Simulation summary

Calculations on Ca$_3$Pd$_2$Zn$_2$P$_4$ [P$\bar{3}$m1, #164] with DFT-r2SCAN yield a unit cell volume (Z = 1) of 214.8 Å³ and a volume per atom of 19.53 Å³. With vdW-DF-cx, we obtain for HfTe$_2$ [P$\bar{3}$m1, #164] a unit cell volume (3 atoms) of 89.55 Å³ and a volume per atom of 29.85 Å³. With r²SCAN+rVV10, we obtain for Sc2TiO5 [Cmc21] a conventional cell volume of 395.8 Å³, a number of atoms in the cell of 32 and a volume per atom of 12.37 Å³. With revPBE+D3, we obtain for corundum-type Mg4Ta2O9 [P-3c1] a cell volume of 324.6 Å³, a number of formula units Z of 2 and a volume per atom of 10.82 Å³. With DFT-PBEsol, we obtain for MgGeN$_2$ [I$\bar{4}$2d, #122] a unit cell volume of 188.4 Å³ and a number of formula units Z of 4. Calculations on FrVOF$_3$ [Pbam, #55] with r²SCAN+U yield a volume of the conventional unit cell of 429.1 Å³ and a number of atoms in the cell of 24. With DFT-HSE06, we obtain for AgPt2Zn [I-4m2] a unit cell volume (8 atoms) of 123.5 Å³. Calculations on Lu$_2$W$_2$O$_9$ [Cmc2$_1$, #36] with DFT-r2SCAN yield a conventional cell volume of 657.8 Å³ and a number of formula units Z of 4. With r²SCAN+rVV10, we obtain for Cs$_2$Ag$_2$Cu$_2$TaVTe$_8$ [P2, #3] a unit cell volume of 580.5 Å³, a number of formula units Z of 1 and a volume per atom of 36.28 Å³. With DFT-r2SCAN, we obtain for RbKCl2F2 [I4mm] a cell volume V (12 atoms) of 280.3 Å³. With PET-OMAD-S (machine-learned potential), we obtain for CsBe4As3 [P4/mmm] a volume of the conventional unit cell (8 atoms) of 145.0 Å³ and a volume per atom of 18.13 Å³. With r²SCAN+rVV10, we obtain for Sr$_3$Pd$_3$Sn [Cmcm, #63] a unit cell volume (Z = 4) of 724.9 Å³. Calculations on Tl$_4$Ge$_8$S$_3$ [P$\bar{3}$m1, #164] with r²SCAN+rVV10 yield a unit cell volume of 365.1 Å³ and a number of formula units Z of 1. Calculations on Y$_3$Ir$_2$Au [P4/mmm, #123] with DFT-r2SCAN yield a volume of the conventional unit cell of 125.9 Å³ and a number of formula units Z of 1. With DFT-PBEsol, we obtain for LiGaS$_2$ [Fdd2, #43] a conventional cell volume of 643.1 Å³ and a number of atoms in the cell of 32. With MACE-MPA-0 (machine-learned potential), we obtain for Sn$_3$ZrPtS$_7$ [I4mm, #107] a unit cell volume of 594.8 Å³ and a number of atoms in the cell of 24. Calculations on Ba$_2$TiSnO$_6$ [Pmm2, #25] with DFT-PBEsol yield a unit cell volume of 135.1 Å³, a number of atoms in the cell of 10 and a volume per atom of 13.51 Å³. With DFT (LDA), we obtain for RhIr3 [Cmmm] a unit-cell volume of 109.4 Å³ and a number of formula units Z of 2. Calculations on U4CoPt3Sn2 [Amm2] with SevenNet-0 (machine-learned potential) yield a cell volume V (Z = 2) of 424.6 Å³. Calculations on Ca$_2$PtH$_4$ [I4/mmm, #139] with DFT-HSE06 yield a cell volume (Z = 2) of 172.9 Å³. With DFT-r2SCAN, we obtain for LiAlSnPbO$_6$ [R3, #146] a unit cell volume (hexagonal axes) of 333.4 Å³ and a number of atoms in the cell of 30. Calculations on MnNiSi$_2$ [P2$_1$, #4] with r²SCAN+rVV10 yield a cell volume of 89.52 Å³ and a number of formula units Z of 2. With DFT-r2SCAN, we obtain for Hg$_4$MgS$_5$ [R3m, #160] a unit-cell volume (hexagonal axes) of 760.3 Å³ and a number of formula units Z of 3. Calculations on CsLiCdS$_2$ [P3m1, #156] with DFT-r2SCAN yield a volume of the conventional unit cell of 131.2 Å³ and a number of atoms in the cell of 5. With DFT-PBE, we obtain for HfPtSi [F$\bar{4}$3m, #216] a cell volume (12 atoms) of 227.8 Å³ and a volume per atom of 18.98 Å³. With DFT-PBEsol, we obtain for La$_4$O$_4$SeS [C2/m, #12] a unit cell volume (20 atoms) of 393.3 Å³. Calculations on Sr$_4$PbO$_5$ [I4/mmm, #139] with SevenNet-l3i5 (machine-learned potential) yield a volume of the unit cell (Z = 2) of 355.1 Å³ and a volume per atom of 17.76 Å³. Calculations on Na$_2$ZnPbSeS$_3$ [Cm, #8] with DFT-PBEsol yield a unit cell volume of 418.1 Å³ and a number of formula units Z of 2. Calculations on Re$_2$N$_3$F$_3$ [C2, #5] with DFT-PBEsol yield a unit cell volume (16 atoms) of 202.0 Å³. Calculations on Mg$_2$NiPd [Fm$\bar{3}$m, #225] with DFT-r2SCAN yield a cell volume (16 atoms) of 236.1 Å³ and a volume per atom of 14.76 Å³. With DFT-HSE06, we obtain for Au$_2$Ga [Fm$\bar{3}$m, #225] a unit cell volume of 227.7 Å³, a number of atoms in the cell of 12 and a volume per atom of 18.97 Å³. Calculations on CuCd2AlS4 [Cm] with DFT-HSE06 yield a unit cell volume (Z = 2) of 367.4 Å³.